DFT results

r²SCAN gives Al₇InAs₇P (space group No. 8) (at 6 GPa) a maximum first-shell Al–neighbour separation r_max of 2.423 Å and a dilatation ΔV/V of -6.641 %.